DFT results

| Compound | Symmetry | Functional | Result |
|---|---|---|---|
| Ta₂PtSe₆ | C2/m | r2SCAN+rVV10 | imaginary dielectric function ε2 (interband only) at 3 eV 9.8; imaginary dielectric function ε2 (interband only) at 5 eV 11 |
| Sc₂ZrZn₆ | P6/mmm | r²SCAN | imaginary dielectric function ε2 (interband only) at 3 eV 8.9; imaginary dielectric function ε2 (interband only) at 5 eV 10 |
| YRu₂RhGa₄ | R3̄m | r²SCAN | imaginary dielectric function ε2 (interband only) at 0.5 eV 29; imaginary dielectric function ε2 (interband only) at 0.75 eV 36; imaginary dielectric function ε2 (interband only) at 1 eV 28; imaginary dielectric function ε2 (interband only) at 1.25 eV 26; imaginary dielectric function ε2 (interband only) at 1.5 eV 24; imaginary dielectric function ε2 (interband only) at 2 eV 21 |
| TiZnSn | Amm2 | r²SCAN | imaginary dielectric function ε2 (interband only) at 3 eV 15; imaginary dielectric function ε2 (interband only) at 5 eV 15 |
| ordered In₀.₃₇₅Ga₀.₆₂₅ | P4/mmm | r²SCAN | imaginary dielectric function ε2 (interband only) at 3 eV 4.7; imaginary dielectric function ε2 (interband only) at 5 eV 0.85 |
| Nb2Au | P4/nmm | r²SCAN | imaginary dielectric function ε2 (interband only) at 3 eV 20; imaginary dielectric function ε2 (interband only) at 5 eV 13 |
| Sr₂Cu₄BiAs₃ | P4̄m2 | r²SCAN | imaginary dielectric function ε2 (interband only) at 3 eV 16; imaginary dielectric function ε2 (interband only) at 5 eV 7.6 |
| Fe6GeSi | P4/mmm | r²SCAN | imaginary dielectric function ε2 (interband only) at 0.5 eV 49; imaginary dielectric function ε2 (interband only) at 0.75 eV 35; imaginary dielectric function ε2 (interband only) at 1 eV 26; imaginary dielectric function ε2 (interband only) at 1.25 eV 25; imaginary dielectric function ε2 (interband only) at 1.5 eV 26; imaginary dielectric function ε2 (interband only) at 2 eV 24 |
| CaAgAl₂ | R3̄m | r²SCAN | imaginary dielectric function ε2 (interband only) at 0.5 eV 60; imaginary dielectric function ε2 (interband only) at 0.75 eV 44; imaginary dielectric function ε2 (interband only) at 1 eV 44; imaginary dielectric function ε2 (interband only) at 1.25 eV 32; imaginary dielectric function ε2 (interband only) at 1.5 eV 25; imaginary dielectric function ε2 (interband only) at 2 eV 18 |
| Zr₂Ti₃Rh | R3̄m | r²SCAN | imaginary dielectric function ε2 (interband only) at 3 eV 16; imaginary dielectric function ε2 (interband only) at 5 eV 11 |
| Pd₈Cu₂Se | Immm | r²SCAN | imaginary dielectric function ε2 (interband only) at 3 eV 11; imaginary dielectric function ε2 (interband only) at 5 eV 5.3 |
| Pd₄AuSn | C2/m | r²SCAN | imaginary dielectric function ε2 (interband only) at 3 eV 9.6; imaginary dielectric function ε2 (interband only) at 5 eV 5.6 |
| Ni₅IrZn₆ | Cmmm | r²SCAN | imaginary dielectric function ε2 (interband only) at 3 eV 7.7; imaginary dielectric function ε2 (interband only) at 5 eV 9.4 |
| Pd₂Cu₃Au | P4/mmm | r²SCAN | imaginary dielectric function ε2 (interband only) at 0.5 eV 43; imaginary dielectric function ε2 (interband only) at 0.75 eV 38; imaginary dielectric function ε2 (interband only) at 1 eV 37; imaginary dielectric function ε2 (interband only) at 1.25 eV 31; imaginary dielectric function ε2 (interband only) at 1.5 eV 25; imaginary dielectric function ε2 (interband only) at 2 eV 15 |
| YAlB₄ | Cmmm | r²SCAN | imaginary dielectric function ε2 (interband only) at 3 eV 10; imaginary dielectric function ε2 (interband only) at 5 eV 9.9 |
| ordered Ta₀.₅Nb₀.₅NiB | Amm2 | r²SCAN | imaginary dielectric function ε2 (interband only) at 0.5 eV 37; imaginary dielectric function ε2 (interband only) at 0.75 eV 37; imaginary dielectric function ε2 (interband only) at 1 eV 35; imaginary dielectric function ε2 (interband only) at 1.25 eV 35; imaginary dielectric function ε2 (interband only) at 1.5 eV 31; imaginary dielectric function ε2 (interband only) at 2 eV 25 |